| Compound | Symmetry | Method | Nb 4d contribution to N(E_F) in states per eV per Nb atom | Al 3p contribution to N(E_F) in states per eV per Al atom | Sn 5s contribution to N(E_F) in states per eV per Sn atom | Sn 5p contribution to N(E_F) in states per eV per Sn atom |
|---|---|---|---|---|---|---|
| Nb6AlSn | Pm-3 | r2SCAN meta-GGA | 1.43 | 0.43 | 0.039 | 0.33 |